DFT results

HISS gives Ni2AgSn4 (space group C2/m) a volume of the conventional unit cell (Z = 2) of 272.6 Å³.
r²SCAN+rVV10 predicts that SrSAt (space group C2/m) has a volume of the conventional unit cell (Z = 4) of 441.8 Å³.
DFT (PBE) gives cubic SnPbS<sub>2</sub> (space group No. 227) a volume of the conventional unit cell of 1700 Å³ and a number of atoms in the cell of 64.
DFT (PBE) predicts that orthorhombic HfTi<sub>2</sub>N<sub>3</sub> (space group No. 71) has a volume of the conventional unit cell of 124.4 Å³ and a number of formula units Z of 2.
PET-OMat-S (machine-learned potential) gives trigonal AuNi<sub>2</sub>InSb (space group No. 156) a volume of the conventional unit cell (Z = 1) of 87.43 Å³ and a volume per atom of 17.49 Å³.
vdW-DF2 predicts that orthorhombic RhGe (rhodium germanide) (space group No. 62) has a volume of the conventional unit cell (Z = 4) of 140.2 Å³.
r2SCAN meta-GGA predicts that RhZnAl2 (space group Fm-3m) has a volume of the conventional unit cell (Z = 4) of 220.3 Å³.
DFT (PBEsol) gives InGaSSe2 (space group Cc) a volume of the conventional unit cell of 509.9 Å³ and a number of atoms in the cell of 20.